Formula  Symmetry  System  Functional  Linear-response Néel temperature T_N [K]
Li2Mg2Mn3As4  I-42m  transition: Néel  r2SCAN linear response, Monte Carlo  267
RbNiF4  P4/mmm  -  r2SCAN linear response, Monte Carlo  45